DFT results

* Ti<sub>6</sub>MnFe<sub>5</sub> (Cmmm): r2SCAN meta-GGA energy above the ground-state hull 0.0 meV/atom, E<sub>coh</sub> per atom 4.77 eV per atom, electronic DOS g(E<sub>F</sub>) 0.22 per eV per atom, bare electronic specific heat coefficient γ 6.4 mJ/(mol K²), density ρ 6.76 g/cc